Computed values

Within PBEsol, TbNaSe2 (#166) (remark: other calculations of this phase find no net moment) is found to have a net moment of 6.0 μB/formula unit.

Rb2GeF6 (P63mc) was studied in r2SCAN, where its net moment equals 0.00 μB/formula unit.

Ag12Cd5AlSn5MoTe12Se12 (C2) was studied in r2SCAN+rVV10, where its net moment equals 3.00 μB/formula unit.

Within r2SCAN, Ni3H2Se (#129) (remark: the magnetic order is undecided) is found to have a net moment of 0.43 μB/formula unit.

Within r2SCAN, CuRh3Tb2 (#166) (remark: 4f moments left out) is found to have a net moment of 0.00 μB/formula unit.

PtTm2O2Se2Cl2 (#164) was studied in vdW-DF-cx (remark: 4f moments left out), where its net moment equals 0.00 μB/formula unit.

Within r2SCAN, ZrSc5N4 (#12) is found to have a net moment of 0.00 μB/formula unit.

CrFeHfGe2 (Pbcm) was studied in PBE, where its net moment equals 0.41 μB/formula unit.

Nb3Ta3O10F8 (#8) was studied in r2SCAN, where its net moment equals 0.00 μB/formula unit.

Within r2SCAN+rVV10, Rb2Ge2O3 (#199) is found to have a net moment of 0.00 μB/formula unit.

Within PBE+U, FeRbP3O9 (#146) (remark: another spin order may be lower) is found to have a net moment of 4.00 μB/formula unit.

Within SCAN, Ru4PrP12 (#204) (remark: 4f moments left out) is found to have a net moment of 0.00 μB/formula unit.

Within r2SCAN+SOC, LaTi2Ga2 (I4/mmm) (remark: another spin order may be lower) is found to have a net moment of 2.35 μB/formula unit.

Within r2SCAN, V4Co3O6F6 (#5) (remark: another spin order may be lower) is found to have a net moment of 3.00 μB/formula unit.

Within r2SCAN, Tl2Te2O7 (#74) is found to have a net moment of 0.00 μB/formula unit.

filled skutterudite Ru4CeP12 was studied in revTPSS, where its net moment equals 0.00 μB/formula unit.

MoCo2Sr5O10 (#139) was studied in r2SCAN (remark: another spin order may be lower), where its net moment equals 7.42 μB/formula unit.

Within r2SCAN, GaSrAs (#62) is found to have a net moment of 0.00 μB/formula unit.

AgTi (#141) was studied in PBEsol+SOC (remark: another spin order may be lower), where its net moment equals 1.36 μB/formula unit.

Within PBE, Fe4Co3Pd (Cmmm) (remark: another spin order may be lower) is found to have a net moment of 16.95 μB/formula unit.

Within r2SCAN+rVV10, Zr2Br3Cl3 (#59) is found to have a net moment of 0.00 μB/formula unit.

In8As7P (#216) was studied in r2SCAN+rVV10, where its net moment equals 0.00 μB/formula unit.

OsRbH2Br8 (#2) was studied in r2SCAN+rVV10, where its net moment equals 0.00 μB/formula unit.

Within r2SCAN, ZnBe6Cu6 (#139) is found to have a net moment of 0.00 μB/formula unit.

Within r2SCAN, NiFeN (P4/mmm) is found to have a net moment of 2.9 μB/formula unit.

K2Li4Te3 (I4/mmm) was studied in r2SCAN, where its net moment equals 0.00 μB/formula unit.

Within r2SCAN+rVV10, KNbS2 (R-3m) is found to have a net moment of 0.00 μB/formula unit.

FeMn3U2Ge4 (#5) was studied in r2SCAN, where its net moment equals 0.00 μB/formula unit.

Within r2SCAN+U, FeP2O7 (#4) is found to have a net moment of 0.00 μB/formula unit.

Within PBE, tetragonal Fe2B (I4/mcm) is found to have a net moment of 3.67 μB/formula unit.

PtMnAs (#131) was studied in revTPSS (remark: another spin order may be lower), where its net moment equals 4.52 μB/formula unit.

Ru2FeLaSr2O9 (#164) was studied in vdW-DF-C09 (remark: another spin order may be lower), where its net moment equals 8.97 μB/formula unit.